h-zirconium ruthenium phosphide (No. 189)
functional: PBEsol
volume of the conventional unit cell: 134.3 Å³
number of formula units Z: 3

Mg2MnSe3 (Imm2)
functional: r2SCAN+rVV10
volume of the conventional unit cell (12 atoms): 307.6 Å³
volume per atom: 25.63 Å³

orthorhombic Hf₂ZrTa₃Ti₆ intermetallic (No. 65)
functional: PET-OMat-S (machine-learned potential)
volume of the conventional unit cell (Z = 2): 452.6 Å³

Cu2HgGeTe2S2 (Fmm2)
functional: r2SCAN+rVV10
volume of the conventional unit cell (Z = 4): 759.7 Å³